Calculated properties

We ran rev-vdW-DF2 on ZrSnPt2S2Se6 in Pm (2 + 2 superlattice) and found that its hole conductivity effective mass (directional harmonic mean) is 0.434 m_e.

We ran r2SCAN on tetragonal MgGe2S2Se in I4/mmm and found that its hole conductivity effective mass (directional harmonic mean) is 0.103 m_e and its median optical excitation energy is 2.470 eV.

When orthorhombic AsNO in I212121 (in the PNO lattice) is calculated with r²SCAN+D3(BJ), the hole conductivity effective mass (directional harmonic mean) is 1.727 m_e.

We ran r2SCAN on monoclinic K2SrMg2S4 in C2/m and found that its hole conductivity effective mass (directional harmonic mean) is 1.087 m_e.

We ran LDA on NaZn2GaO4 in I-42m and found that its hole conductivity effective mass (directional harmonic mean) is 0.695 m_e.

We ran mTASK on monoclinic Al2Se3S2 in Cm and found that its hole conductivity effective mass (directional harmonic mean) is 1.537 m_e.

When trigonal CsMnInCl6 in P312 is calculated with optB88-vdW (remark: doubtful), the hole conductivity effective mass (directional harmonic mean) is 5.309 m_e.

We ran r²SCAN+D3(BJ) on cubic Kr in Im-3m (remark: doubtful) and found that its hole conductivity effective mass (directional harmonic mean) is 2.151 m_e.

When orthorhombic BeZn2S3 in Imm2 is calculated with MGGAC, the hole conductivity effective mass (directional harmonic mean) is 0.535 m_e.

When triclinic Tl3Ga3SeS2Te3 in P1 is calculated with LDA (remark: doubtful: the gap is so narrow that the bands may be inverted), the hole conductivity effective mass (directional harmonic mean) is 0.215 m_e.

When monoclinic LaYSi2O7 in C2/c (ordering with C2 symmetry, 33% of pairs unlike) is calculated with PBEsol (remark: doubtful), the hole conductivity effective mass (directional harmonic mean) is 2.014 m_e.

We ran PBEsol+D3(BJ) on rhombohedral PbZn5S4Te2 in R3 and found that its hole conductivity effective mass (directional harmonic mean) is 0.494 m_e.

We ran MS2 on monoclinic RbKAuP in P21/m (remark: doubtful) and found that its hole conductivity effective mass (directional harmonic mean) is 1.845 m_e.

We ran PBEsol+D3 on CS2 in Cmce (remark: doubtful) and found that its hole conductivity effective mass (directional harmonic mean) is 1.749 m_e.

We ran r2SCAN on orthorhombic Bi2O2S in Pnnm (remark: doubtful: the cell may not be fully relaxed) and found that its hole conductivity effective mass (directional harmonic mean) is 0.881 m_e.

When Hf4TiSSe9 in P3m1 is calculated with r²SCAN+D3(BJ)-ATM, the hole conductivity effective mass (directional harmonic mean) is 0.278 m_e.